With HSE06, we obtain for the (010) surface of orthorhombic thallium trifluoride (Pnma) (top layer F, then TlF, from the bulk band edges) an E_vac − E_VBM of 11.28 eV.

With r2SCAN, we obtain for the (001) surface of tetragonal zirconium monosulfide (I4₁md) (top layer Zr, then S, from the bulk band edges) an E_vac − E_VBM of 4.44 eV.

With HSE06, we obtain for the (10-2) surface of monoclinic C₁₀H₁₄N₂O₈P₂Zn₂ (P2₁/c) (top layer H (out of ZnH), then C (out of CPO), N, H, C and H, from the bulk band edges) an E_vac − E_VBM of 7.51 eV.

With HSE06, we obtain for the (001) surface of BiAl(BO3)2 (C2) (ending in half a plane of Bi over O, from the bulk band edges) an E_vac − E_VBM of 6.27 eV.

With HSE06, we obtain for the (110) surface of tetragonal AgCuInGaTe₄ (I-4) (top layer CuInTe₂, then Te, from the bulk band edges) an E_vac − E_VBM of 5.28 eV.

With r2SCAN, we obtain for the (001) surface of BiNbO4 (P-1) an E_vac − E_VBM of 7.06 eV.

Calculations on the (001) surface of Cs2AgCl3 (Pnma) (ending in Cs over Cl, from the bulk band edges) with r2SCAN+rVV10 yield an E_vac − E_VBM of 4.62 eV.

With r2SCAN+rVV10, we obtain for the (10-1) surface of monoclinic Ba₂Cu₂ThTe₅ (C2/m) an E_vac − E_VBM of 4.89 eV.

With HSE06, we obtain for the (100) surface of monoclinic lithium manganate (C2/m) (top layer Mn₂O₄, then Li, from the bulk band edges) an E_vac − E_VBM of 7.30 eV.

With r2SCAN, we obtain for the (10-11) surface of hexagonal lithium decahydro-closo-decaborate (P6₄22) (top layer H (out of BH₄), then half a plane of H, B, LiH, BH₃ (out of BH₄) and B, from the bulk band edges) an E_vac − E_VBM of 6.88 eV.

With N12-SX, we obtain for the (100) surface of orthorhombic GaAl₂PSb₂ (Imm2) (10.5 Å slab) an E_vac − E_VBM of 5.27 eV.

Calculations on the (121) surface of TmCoO3 (Pnma) (no spin) with r2SCAN+rVV10 (remark: 4f levels left out) yield an E_vac − E_VBM of 5.74 eV.

With r2SCAN, we obtain for the (010) surface of BaCoOS (Cmcm) (ending in S over Ba, from the bulk band edges) an E_vac − E_VBM of 4.71 eV.

Calculations on the (01-11) surface of GeSi7O16 (P3121) (ending in 3 O over O, from the bulk band edges) with HSE06 yield an E_vac − E_VBM of 9.21 eV.

Calculations on the (11-20) surface of Eu4OBr6 (P63mc) (ending in Br (out of EuBr2) over EuBr (out of EuBr2) and Eu2OBr2, from the bulk band edges) with r2SCAN+rVV10 yield an E_vac − E_VBM of 3.37 eV.

Calculations on the (100) surface of V5S8 (C2/m) (ending in VS2 over VS2, from the bulk band edges) with r2SCAN yield an E_vac − E_VBM of 5.56 eV.

Calculations on the (110) surface of sulvanite Cu3NbTe4 (P-43m) (ending in half a plane of Cu2Te2 over CuNbTe2, from the bulk band edges) with HSE06 yield an E_vac − E_VBM of 4.88 eV.

With HSE06, we obtain for the (10-10) surface of hexagonal La₃BeInS₇ (P6₃) (top layer half a plane of In, then S, from the bulk band edges) an E_vac − E_VBM of 5.70 eV.

With HSE06, we obtain for the (0001) surface of rhombohedral ScCrS₃ (R-3) (top layer Cr, then 3 S, from the bulk band edges) an E_vac − E_VBM of 7.74 eV.

Calculations on the (001) surface of Ba6Mn5O16 (Cmce) (ending in half a plane of O over Mn, from the bulk band edges) with HSE06 yield an E_vac − E_VBM of 6.62 eV.

Calculations on the (001) surface of C12H8Cl2FeN4 (P21/c) (ending in half a plane of H over half a plane of H, C, CH, C, Cl, N, H, N, C, C, FeC2, C, C, N, H, N, Cl, C, CH, C, 2 H, 2 H and C, from the bulk band edges) with HSE06 yield an E_vac − E_VBM of 5.08 eV.

With HSE06, we obtain for the (31-2) surface of α-AgSbS2 (C2/c) (ending in 3 S over S, from the bulk band edges) an E_vac − E_VBM of 5.97 eV.

Calculations on the (10-1) surface of monoclinic SbAs₃Se₆ (P2₁/m) (top layer Se, then Sb, Se and AsSe, from the bulk band edges) with r2SCAN+rVV10 yield an E_vac − E_VBM of 4.99 eV.

Calculations on the (103) surface of Sc2Te3 (Fddd) (ending in Sc2Te3 over Sc2Te3, from the bulk band edges) with r2SCAN+rVV10 yield an E_vac − E_VBM of 4.89 eV.